1. tetragonal Ba3AgZn2 (#123): r2SCAN interband ε2 (3 eV) 4.7, interband ε2 (5 eV) 3.7
2. tetragonal La2Rh4Ge3Si (#115): r2SCAN interband ε2 (3 eV) 11, interband ε2 (5 eV) 8.4
3. tetragonal Ba2Pd3SnSb4 (#115): r²SCAN+rVV10 interband ε2 (0.5 eV) 91, interband ε2 (0.75 eV) 55, interband ε2 (1 eV) 20, interband ε2 (1.25 eV) 14, interband ε2 (1.5 eV) 13, interband ε2 (2 eV) 14
4. hexagonal Ta4AlGeC2 (#187): r2SCAN interband ε2 (3 eV) 15, interband ε2 (5 eV) 9.6
5. filled β-Mn-type Mo3Rh2N: r2SCAN interband ε2 (3 eV) 25, interband ε2 (5 eV) 11
6. Pd5GaAs (P4/mmm): r2SCAN interband ε2 (3 eV) 10, interband ε2 (5 eV) 5.6
7. cubic Ba6UO8 (#225): r²SCAN+U interband ε2 (3 eV) 0.25, interband ε2 (5 eV) 1.4
8. tetragonal Ba2CuAu3Ge4 (#115): r2SCAN interband ε2 (3 eV) 11, interband ε2 (5 eV) 7.2
9. cubic Rb4PbPa3O12 (#229): r2SCAN interband ε2 (0.5 eV) 4.4, interband ε2 (0.75 eV) 1.9, interband ε2 (1 eV) 0.70, interband ε2 (1.25 eV) 1.6, interband ε2 (1.5 eV) 1.2, interband ε2 (2 eV) 0.44
10. monoclinic Ta2Ru3Pt2 (#12): r2SCAN interband ε2 (3 eV) 25, interband ε2 (5 eV) 11
11. BaCu3Zn (P21/m): r2SCAN interband ε2 (0.5 eV) 36, interband ε2 (0.75 eV) 39, interband ε2 (1 eV) 30, interband ε2 (1.25 eV) 29, interband ε2 (1.5 eV) 26, interband ε2 (2 eV) 13
12. tetragonal Pd4Cu (#139): r2SCAN interband ε2 (0.5 eV) 75, interband ε2 (0.75 eV) 52, interband ε2 (1 eV) 41, interband ε2 (1.25 eV) 34, interband ε2 (1.5 eV) 26, interband ε2 (2 eV) 17
13. tetragonal LaAu2Ga2 (#139): r2SCAN interband ε2 (3 eV) 10, interband ε2 (5 eV) 6.1
14. La8AsSe4S3 (R-3m): r²SCAN+rVV10 interband ε2 (3 eV) 3.3, interband ε2 (5 eV) 6.0
15. tetragonal MgPd7Sb2As2 (#139): r2SCAN interband ε2 (0.5 eV) 67, interband ε2 (0.75 eV) 63, interband ε2 (1 eV) 44, interband ε2 (1.25 eV) 45, interband ε2 (1.5 eV) 30, interband ε2 (2 eV) 19
16. hexagonal Nb4CuC2S (#187): r2SCAN interband ε2 (0.5 eV) 68, interband ε2 (0.75 eV) 74, interband ε2 (1 eV) 70, interband ε2 (1.25 eV) 46, interband ε2 (1.5 eV) 28, interband ε2 (2 eV) 17
17. Ca2GaGe (Amm2): r2SCAN interband ε2 (0.5 eV) 1.9, interband ε2 (0.75 eV) 4.4, interband ε2 (1 eV) 8.5, interband ε2 (1.25 eV) 7.3, interband ε2 (1.5 eV) 12, interband ε2 (2 eV) 21
18. K3Ag (Fm-3m): r2SCAN interband ε2 (3 eV) 1.6, interband ε2 (5 eV) 0.80
19. tetragonal La2CuGa (#123): r2SCAN interband ε2 (3 eV) 9.2, interband ε2 (5 eV) 8.3
20. tetragonal Mg5Ag4Al (#123): r2SCAN interband ε2 (0.5 eV) 62, interband ε2 (0.75 eV) 33, interband ε2 (1 eV) 25, interband ε2 (1.25 eV) 39, interband ε2 (1.5 eV) 33, interband ε2 (2 eV) 17
21. Zn3Ga2Al (P63/mmc): r2SCAN interband ε2 (3 eV) 5.2, interband ε2 (5 eV) 1.2
22. InGa2 (Imma): r2SCAN interband ε2 (0.5 eV) 154, interband ε2 (0.75 eV) 123, interband ε2 (1 eV) 90, interband ε2 (1.25 eV) 71, interband ε2 (1.5 eV) 49, interband ε2 (2 eV) 26
23. monoclinic La4AuSe2S (#10): r²SCAN+rVV10 interband ε2 (0.5 eV) 41, interband ε2 (0.75 eV) 32, interband ε2 (1 eV) 26, interband ε2 (1.25 eV) 18, interband ε2 (1.5 eV) 13, interband ε2 (2 eV) 4.3
24. monoclinic Rh5Zn (#12): r2SCAN interband ε2 (0.5 eV) 228, interband ε2 (0.75 eV) 138, interband ε2 (1 eV) 93, interband ε2 (1.25 eV) 60, interband ε2 (1.5 eV) 45, interband ε2 (2 eV) 24
25. orthorhombic Y3ScSb4 (#65): r²SCAN+rVV10 interband ε2 (3 eV) 12, interband ε2 (5 eV) 10
26. monoclinic IrPdGe2 (#11): r2SCAN interband ε2 (0.5 eV) 37, interband ε2 (0.75 eV) 30, interband ε2 (1 eV) 23, interband ε2 (1.25 eV) 24, interband ε2 (1.5 eV) 20, interband ε2 (2 eV) 15
27. orthorhombic Ca2Co2Rh2IrB4 (#69): r2SCAN interband ε2 (3 eV) 9.9, interband ε2 (5 eV) 6.9
28. HfNiPtGa (F-43m): r2SCAN interband ε2 (3 eV) 13, interband ε2 (5 eV) 13
29. PtCuZn (Imm2): r2SCAN interband ε2 (3 eV) 11, interband ε2 (5 eV) 6.5
30. orthorhombic Mg8Ir2Bi3 (#65): r2SCAN interband ε2 (3 eV) 11, interband ε2 (5 eV) 7.5
31. tetragonal Ta4PtSi (#124): r2SCAN interband ε2 (3 eV) 19, interband ε2 (5 eV) 11
32. tetragonal Ca2PdZn (#123): r2SCAN interband ε2 (0.5 eV) 15, interband ε2 (0.75 eV) 9.5, interband ε2 (1 eV) 16, interband ε2 (1.25 eV) 14, interband ε2 (1.5 eV) 14, interband ε2 (2 eV) 7.1